DFT results

- BiInSn2Br8 (space group No. 2): r2SCAN+rVV10 Vzz(Bi) -6.92 ×10²¹ V/m², ηQ(Bi) 0.21, magnitude of the Bi quadrupole coupling constant 70.6 MHz, position of the highest-frequency peak in the bismuth NQR spectrum 11.7 MHz, Vzz(In) -3.04 ×10²¹ V/m², ηQ(In) 0.29
- Pb2NdAl3O8 (space group Pn-3m): r2SCAN shifted to the HSE06 gap (remark: 4f levels left out) static refractive index n(0) 1.89, high-frequency dielectric constant 3.59, optical constant n at 589 nm 1.94, Abbe number (νd) 28, direct absorption onset at α = 1 μm⁻¹ 4.45 eV, calculated absorption threshold measured from the band-gap energy 0.38 eV